DFT results

## (0001)-oriented Li2BaMg(PO4)2 surface (space group No. 147)
DFT-r2SCAN results
surface IP: 5.37 eV

## YMg2Ni2 (space group No. 139)
DFT-r2SCAN results
V_zz at the Y nucleus: 7.36 ×10²¹ V/m²
EFG asymmetry parameter η at the Y site: 0.00
V_zz at the Mg nucleus: -0.32 ×10²¹ V/m²
EFG asymmetry parameter η at the Mg site: 0.00
Mg quadrupolar coupling constant C_Q (absolute value): 1.55 MHz
frequency of the uppermost Mg NQR line: 0.465 MHz

## CuCo4GaS8 (space group No. 216), at 600 kelvin
DFT-r2SCAN results
force from third-order IFCs as % of that from second-order IFCs at classical thermal displacements: 19
percentage contribution of four-phonon processes to the scattering of heat-carrying phonons: 8
percentage contribution of tunneling to thermal conductivity: 3

## orthorhombic Pb2Sb2O7 (space group No. 46)
DFT-r2SCAN results
G-modulus: 73.3 GPa
Young's modulus of elasticity: 185 GPa
Poisson's ratio (μ): 0.26
mass per unit volume: 8.24 g cm⁻³
hydrostatic bulk modulus: 126 GPa
universal anisotropy index A^U: 0.19

## Ba2Ag4ZnGa3 (space group No. 115)
DFT-r2SCAN results
abs. cross section per particle volume (small sphere in water, 400–700 nm): 27 μm²/μm³
abs. cross section per particle volume (small sphere in water, 700–1350 nm): 4.5 μm²/μm³

## Ni2Si (space group No. 62)
r2SCANh results
bulk modulus: 207 GPa
measured: bulk modulus = 147 GPa (orthorhombic Pbnm, x-ray diffraction)

## (100)-oriented Ba2YCu5S6 surface (space group No. 12), outermost layer Ba, subsurface S
DFT-r2SCAN results
outward relaxation of surface Ba atoms relative to the slab center: -0.75 Å

## BaSr2CaRh (space group No. 123)
DFT-r2SCAN results
barium 5p occupation number per atom: 6.0
barium 5p band centre (filled states only, Fermi level at zero): -14.91 eV
rhodium 4d occupation number per atom: 9.1
rhodium 4d band centre (filled states only, Fermi level at zero): -1.63 eV

## Pb2ZrNbO6 (space group No. 160)
DFT-HSE06 results
remark: doubtful: a missing or small moment may come from starting with too little spin, or none
lowest zone-centre optic mode frequency (negative when imaginary): -37.82 1/cm

## Au5Zn2 (space group No. 72)
DFT-r2SCAN results
formation energy per atom: -0.14 eV atom⁻¹

## RbK2LaI6 (space group R3)
WC results
remark: doubtful: it includes the strain energy of another functional's geometry
formation energy per atom: -1.65 eV atom⁻¹

## YNi2B2 (space group C2/c), (101) surface, ending in NiB over Y
DFT-r2SCAN results
direction-averaged surface stress (tensile positive): 1.7 N/m